| Crystal | Symmetry | System | Method | Remark | Result |
|---|---|---|---|---|---|
| YGa3N4 | Pmm2 | - | r²SCAN | - | lattice constant a 3.313 Å; lattice constant b 6.786 Å; lattice constant c 4.572 Å; density 5.720 g/cm³; mean distance to the nearest neighbour 1.988 Å |
| Rb2NiF4 | I4/mmm | spins up-up-down | WC | - | net moment 0.10 μB per atom |
| Y3Mg2Rh3Zn | Amm2 | - | r²SCAN | - | bulk modulus 92 GPa |
| tetragonal Ba2TiSi2O8(100) covered by c-BN(111)B | - | - | r²SCAN+rVV10 with HSE06 band edges | - | valence offset (film less substrate) 3.46 eV; conduction offset (film less substrate) 3.40 eV |
| Cd2MgHg2ZnS6 | Cm | -3% biaxial strain in the (001) plane | r²SCAN | - | lowest optical phonon at the zone centre (negative if imaginary) 15.56 cm⁻¹ |
| C15H14N2OS2 | P-1 | - | r²SCAN+rVV10 | - | electron density of states mass 6.7 m_e; effective density of conduction states at 300 K 4.3e+20 per cm³; distance to the next conduction band 0.13 eV; hole mass 37 m_e; hole density of states mass 12 m_e; effective density of valence states at 300 K 9.9e+20 per cm³ |
| FeNi2Zn | P4/mmm | - | r²SCAN | - | volume 11.4 Å³ per atom |
| Mg2In3CrS8 | R-3m | - | r²SCAN | - | net moment 0.00 μB per atom |
| LaY2Zn4Si4 | Immm | - | r²SCAN | - | states at the Fermi level 0.27 per eV per atom |
| AlPO4 | I-4 | - | HSE06 | - | calculated least direct gap 7.79 eV |
| PuMn2Si2 | I4/mmm | - | r²SCAN | - | field gradient Vzz (Mn) -1.62 ×10²¹ V/m²; field gradient's asymmetry (Mn) 0.27; quadrupole coupling size (Mn) 12.9 MHz; highest NQR line (Mn) 3.81 MHz; field gradient Vzz (Si) 1.43 ×10²¹ V/m²; field gradient's asymmetry (Si) 0.03 |
| KNaAsSe3 | Cmcm | - | r²SCAN+rVV10 | - | electrons per atom (filled shells, K 3p) 6.0; band centre from the Fermi level (filled shells, K 3p) -13.68 eV; electrons per atom (filled shells, As 4s) 1.6; band centre from the Fermi level (filled shells, As 4s) -11.79 eV; electrons per atom (filled shells, As 4p) 2.9; electrons per atom (filled shells, Se 4p) 4.7 |
| Sc2Ge3 | Immm | - | r²SCAN | has imaginary modes; without LO-TO splitting | top optical phonon 276 cm⁻¹ |
| SrTi(BO3)2 | R-3 | hole carriers | HSE06+SOC | - | highest power factor over relaxation time (300 K) 21 ×10¹⁰ W/(m K² s); highest power factor over relaxation time (600 K) 31 ×10¹⁰ W/(m K² s); highest power factor over relaxation time (900 K) 30 ×10¹⁰ W/(m K² s) |
| Na6MgS4 | P63mc | Ca on Na's site, site 6c at 0.47 0.53 0.33, in the growth that favours it most | r²SCAN with HSE06 band edges | - | formation energy with Fermi level in mid gap -0.44 eV |
| ordered Mg0.4Zn0.6 | Cmce | - | r²SCAN | - | plasma frequency 5.23 eV; rms Fermi velocity 8.93 ×10⁵ m/s; resistivity times mean free path 18.2 ×10⁻¹⁶ Ω m²; lowest plasma frequency 4.19 eV; highest plasma frequency 6.11 eV; resistivity times mean free path along best axis 14.3 ×10⁻¹⁶ Ω m² |
| ordered Hg0.25Zn0.75Se | Pmn21 | - | HSEsol | - | calculated least direct gap 1.61 eV; calculated band gap with spin-orbit coupling 1.49 eV; density 6.24 g/cm³; energy above competing phases 8 meV/atom |
| SnTaNbO6 | Cm | CB electrons | HSE06+SOC | - | Seebeck coefficient at 900 K (doping 1e+18 per cm³) -707 μV/K; Seebeck coefficient at 900 K (doping 1e+19 per cm³) -509 μV/K; Seebeck coefficient at 900 K (doping 1e+20 per cm³) -314 μV/K; Seebeck coefficient at 900 K (doping 1e+21 per cm³) -137 μV/K |
| LaYAu4 | P4/mmm | - | r²SCAN | - | width of hyperbolic range 0.00 eV; mean interband ε2 from 800 to 2500 nm 21 |
| Nd2Mo2O7 | I41/a | - | r²SCAN+U | 4f levels left out; 4f moments left out | gap slope with pressure -12.4 meV/GPa; calculated gap slope with log volume 2.37 eV; calculated least direct gap slope with log volume 1.37 eV; log moment slope with log volume 0.17; hydrostatic bulk modulus 191 GPa |
| CaW2O6 | C2/m | at 300 K | r²SCAN+U | - | frequency below which heat is carried in 100 nm grains (50%) 79 cm-1; frequency below which heat is carried in 100 nm grains (90%) 265 cm-1 |
| Ba3Au3Zn8 | Immm | - | r²SCAN | - | volume 23.5 Å³ per atom |
| Ag4Hg3Sn2Se9 | P1 | holes | r²SCAN+SOC | The undoped crystal's own electrons and holes change the coefficient by 10 μV/K or more up to 10¹⁸ per cm³ at 600 K and up to 10¹⁹ at 900 K, and the second set's often at heavier doping and lower temperature too. Those values, of which some even have their sign reversed, hang on the gap, and on giving electrons and holes the same relaxation time. r2SCAN usually makes a gap too narrow. HSE06 gives these bands a gap of 0.95 eV | highest power factor over relaxation time (with a coefficient of at least 100 microvolt per K, 300 K) 5.6 ×10¹⁰ W/(m K² s) |
| LaY3Se6 | P21/m | (1 0 0) surface plane, Se termination above Y, from the bulk band edges | HSE06 | - | surface electron affinity 3.93 eV |